Calculated properties

According to r²SCAN+rVV10, YMn2PO [Cmcm] has a unit-cell volume (Z = 4) of 302.2 Å³ and a volume per atom of 15.11 Å³.

At the MACE-MPA-0 (machine-learned potential) level, Ti4C2PSe [P-6m2] shows a unit cell volume (8 atoms) of 104.2 Å³.